Computed values

With time-dependent r2SCAN, we obtain for MoOsB4 (Pmma) an energy of the dominant peak in the electron energy-loss spectrum from time-dependent DFT of 26.7 eV.